Computed values

Task: estimate the r2SCAN+rVV10 result for C₄H₂CoN₂O₅S (space group P2₁).
Answer: unit cell volume 646.2 Å³ and number of atoms in the cell 60

Q: What does AM05 give for AuCu₅ (space group P-62m)?
A: The unit cell volume is 74.25 Å³ and the number of formula units Z is 1.

Q: What does PBEsol give for Ba₂FeVO₆ (space group Pmm2)?
A: The unit cell volume is 122.5 Å³ and the number of formula units Z is 1.

Q: What does r2SCAN+U+rVV10 give for CuVBr4 (space group Cmcm)?
A: The unit cell volume (24 atoms) is 588.0 Å³.